r²SCAN, on the structure from r²SCAN+rVV10, of the electrons alone, at long wavelengths gives HgPt(CN)2 in Pmn21 a r2SCAN refractive index of 2.673 and a Δn (r2SCAN) of 0.878.